First-principles data

## monoclinic Sc3As2S (space group C2/c, monoclinic)
PET-OMat-S (machine-learned potential) results
unit cell volume: 473.8 Å³
number of atoms in the cell: 24
volume per atom: 19.74 Å³

## orthorhombic gold silver indium antimonide Au3AgIn3Sb2 (space group C222, orthorhombic)
PET-OMAD-S (machine-learned potential) results
unit cell volume (Z = 4): 841.5 Å³

## orthorhombic potassium chromium tantalum oxide KCr3TaO9 (space group Pmn21, orthorhombic)
PBE+U results
volume of the conventional unit cell (28 atoms): 358.4 Å³

## tetragonal Nb-Pt compound Nb7Pt (space group I4/mmm, tetragonal)
r2SCAN+SOC results
volume of the unit cell: 280.6 Å³
number of atoms in the cell: 16

## tetragonal Ta-W-Pt compound Ta6WPt (space group I4/mmm, tetragonal)
r2SCAN-L results
unit cell volume (Z = 2): 280.0 Å³
volume per atom: 17.50 Å³

## rhombohedral magnesium germanium nitride (MgGeN2) (space group R3m, rhombohedral)
WC results
unit-cell volume (hexagonal axes): 147.3 Å³
number of formula units Z: 3
volume per atom: 12.27 Å³

## orthorhombic Zr-Zn-In-Al compound ZrZnInAl (space group Pmmm, orthorhombic)
DFT-r2SCAN results
cell volume (Z = 1): 73.36 Å³

## orthorhombic Mn2GaGe2N5 (space group C222, orthorhombic)
DFT-r2SCAN results
volume of the conventional unit cell: 464.8 Å³
number of atoms in the cell: 40

## tetragonal manganese zinc cobalt selenide MnZn2CoSe4 (space group P-42m, tetragonal)
DFT-PBEsol results
remark: doubtful
volume of the conventional unit cell (8 atoms): 169.7 Å³
volume per atom: 21.21 Å³

## Si7Ge (space group P-43m)
DFT (LDA) results
conventional cell volume (8 atoms): 159.0 Å³
volume per atom: 19.88 Å³

## monoclinic GeSi2 (space group Cm, monoclinic)
Tersoff (force field) results
conventional cell volume (Z = 8): 500.3 Å³

## orthorhombic PdGeS3 (space group Pmma, orthorhombic)
HSE06+D3 results
cell volume V: 204.2 Å³
number of formula units Z: 2

## cubic iron ditelluride (FeTe2) (space group Pa-3, cubic)
DFT-r2SCAN results
volume of the conventional unit cell (12 atoms): 296.4 Å³

## tetragonal LaUO2I2 (space group P4mm, tetragonal)
r2SCAN+rVV10 results
unit cell volume (6 atoms): 153.5 Å³

## Hg6SeS5 (space group P1)
rVV10 results
unit cell volume: 306.3 Å³
number of atoms in the cell: 12

## CuMoO4-III (space group P-1)
DFT-PBEsol results
remark: not the ground state
conventional cell volume: 131.8 Å³
number of formula units Z: 2
volume per atom: 10.99 Å³

## BaMg6Sn2 (space group P4/mmm)
DFT-r2SCAN results
volume of the conventional unit cell: 239.8 Å³
number of atoms in the cell: 9

## orthorhombic Ba2SrGe2Si2Se (space group Ima2, orthorhombic)
r2SCAN+rVV10 results
cell volume V: 935.7 Å³
number of atoms in the cell: 32

## tetragonal Ga5SbAs4 (space group I-4m2, tetragonal)
r2SCAN+D4+SOC results
cell volume V (20 atoms): 472.2 Å³

## trigonal Ge6SiC (space group P3m1, trigonal)
mBEEF results
volume of the unit cell (Z = 1): 156.8 Å³
volume per atom: 19.60 Å³

## monoclinic Ti-Cd compound Ti5Cd (space group P2/m, monoclinic)
DFT-r2SCAN results
unit cell volume: 106.0 Å³
number of atoms in the cell: 6

## Li2TaNbO6 (space group P4/m)
DFT-PBEsol results
volume of the unit cell (10 atoms): 112.6 Å³
volume per atom: 11.26 Å³

## rhombohedral thallium strontium selenide Tl2SrSe2 (space group R-3m, rhombohedral)
DFT-r2SCAN results
cell volume (hexagonal axes, 15 atoms): 488.6 Å³
volume per atom: 32.57 Å³

## tetragonal scandium indium aluminum nitride ScIn2AlN4 (space group P4mm, tetragonal)
PET-OMAD-S (machine-learned potential) results
unit cell volume: 90.71 Å³
number of atoms in the cell: 8

## trigonal Hf-Rh-Ir-Bi compound Hf3RhIr2Bi3 (space group P3m1, trigonal)
r2SCAN+rVV10 results
cell volume V (Z = 1): 194.9 Å³

## trigonal Ga3Al3TeSe2S3 (space group P31m, trigonal)
HSE06+D3(BJ) results
volume of the unit cell: 278.5 Å³
number of formula units Z: 1

## Mg3SbN (space group P63/mmc)
DFT-r2SCAN results
conventional cell volume: 341.2 Å³
number of atoms in the cell: 20

## hexagonal scandium sulfide Sc8S (space group P-62m, hexagonal)
DFT-PBEsol results
cell volume: 195.6 Å³
number of atoms in the cell: 9
volume per atom: 21.73 Å³

## tetragonal tin(II) fluoride (SnF2) (space group I4mm, tetragonal)
DFT-r2SCAN results
conventional cell volume (6 atoms): 113.5 Å³
volume per atom: 18.91 Å³

## trigonal Ge2IrO6 (space group P-3m1, trigonal)
DFT-r2SCAN results
cell volume V (9 atoms): 104.5 Å³

## monoclinic indium gallium nitride InGaN2 (space group C2/m, monoclinic)
DFT-PBE results
volume of the conventional unit cell: 90.93 Å³
number of formula units Z: 2

## SrGe2 (space group P6/mmm)
PET-OMat-S (machine-learned potential) results
unit cell volume: 79.56 Å³
number of atoms in the cell: 3